Calculated properties

## ordered Zn₃As₁.₅P₀.₅ [R3̄m]
PET-MAD-S 1.6 (machine-learned potential) results
volume of the unit cell (hexagonal axes, 30 atoms): 585.1 Å³

## VO(PO4) [P4/n]
r2SCAN+rVV10 results
volume of the unit cell (Z = 2): 153.0 Å³

## GdTe₂ [P4/nmm]
r2SCAN meta-GGA results
volume of the unit cell (Z = 2): 178.8 Å³

## Ta₂WTe [P4/nmm]
DFT (PBE) results
volume of the unit cell (8 atoms): 165.5 Å³
volume per atom: 20.69 Å³

## RbNaGeF6 [P312]
PET-MAD-S 1.6 (machine-learned potential) results
volume of the unit cell: 155.8 Å³
number of formula units Z: 1

## Li4Fe3CoO8 [R-3m]
DFT (PBEsol) results
volume of the unit cell (hexagonal axes): 414.8 Å³
number of atoms in the cell: 48

## Rb₂(NO₂)Cl [Pmc2₁]
HSE06+D3 results
volume of the unit cell: 256.2 Å³
number of formula units Z: 2

## YLuF₆ [Fm3̄m]
r2SCAN meta-GGA results
volume of the unit cell: 642.2 Å³
number of atoms in the cell: 32
volume per atom: 20.07 Å³

## La₅RhTe₄ [R3̄m]
r2SCAN+rVV10 results
volume of the unit cell (hexagonal axes, Z = 3): 968.4 Å³

## La₃ScAs₄Te₄ [Pm]
MACE-MPA-0 (machine-learned potential) results
volume of the unit cell (12 atoms): 329.5 Å³

## In₆PSb₅ [C222]
Hartree-Fock results
volume of the unit cell: 827.9 Å³
number of formula units Z: 2
volume per atom: 34.50 Å³

## MnSeTe [P2₁/c]
DFT (PBEsol) results
volume of the unit cell (12 atoms): 234.3 Å³
volume per atom: 19.52 Å³

## AgCuZnSnSe₄ [I4̄]
r2SCAN meta-GGA results
volume of the unit cell: 394.6 Å³
number of formula units Z: 2
volume per atom: 24.66 Å³

## InPS₂Se₂ [P1]
HSE06 hybrid DFT results
volume of the unit cell (Z = 1): 164.0 Å³

## InGa₄P₂As₃ [R3m]
r2SCANh results
volume of the unit cell (hexagonal axes): 680.6 Å³
number of atoms in the cell: 30
volume per atom: 22.69 Å³

## Cu₆AlSn [P6̄m2]
r2SCAN meta-GGA results
volume of the unit cell (8 atoms): 104.6 Å³

## Dy₂O₃ [C2/m]
r2SCAN meta-GGA results
volume of the unit cell (40 atoms): 546.8 Å³

## In₂GaAlO₆ [R3]
DFT (PBEsol) results
volume of the unit cell (hexagonal axes): 326.7 Å³
number of atoms in the cell: 30

## FeCo₃Ni₃ [P6₃/m]
DFT (PBEsol) results
volume of the unit cell (Z = 2): 146.8 Å³

## antiperovskite Er3InC [Pm-3m]
MACE-MPA-0 (machine-learned potential) results
remark: not the ground state
volume of the unit cell: 114.0 Å³
number of formula units Z: 1
volume per atom: 22.79 Å³

## LiRhNiIn [F-43m]
DFT (PBEsol) results
volume of the unit cell (16 atoms): 220.9 Å³

## ScTa₅ [P6̄2m]
LAK results
volume of the unit cell (6 atoms): 120.8 Å³

## antiperovskite Li₃OBr
r2SCAN meta-GGA results
volume of the unit cell (5 atoms): 61.75 Å³

## cubic CsMnF3 [Pm-3m]
DFT (PBE) results
volume of the unit cell (Z = 1): 82.04 Å³

## Pb2SSe [P4/mmm]
DFT-LDA results
volume of the unit cell: 103.3 Å³
number of formula units Z: 1

## Pb₂TaSnO₆ [P4/mmm]
DFT (PBE) results
volume of the unit cell (10 atoms): 142.5 Å³

## BeCdHg₂Te₄ [P4̄2m]
PET-OMAD-S+D3(BJ) (machine-learned potential) results
volume of the unit cell: 237.7 Å³
number of atoms in the cell: 8
volume per atom: 29.72 Å³

## LiLaTi2O6 [P4/mmm]
r2SCAN meta-GGA results
volume of the unit cell (10 atoms): 115.9 Å³

## Hf₂IrRhFe₂Ga₂ [P4̄m2]
r2SCAN meta-GGA results
volume of the unit cell: 115.0 Å³
number of formula units Z: 1
volume per atom: 14.38 Å³

## Sr₃GeO [Imma]
DFT-LDA results
volume of the unit cell (20 atoms): 482.5 Å³

## CaLaIr₃Rh [R3̄m]
PET-MAD-S 1.6 (machine-learned potential) results
volume of the unit cell (hexagonal axes, Z = 6): 663.9 Å³
volume per atom: 18.44 Å³

## Cd₆S₅Te [R3]
DFT (PBEsol) results
volume of the unit cell (hexagonal axes): 943.7 Å³
number of atoms in the cell: 36
volume per atom: 26.21 Å³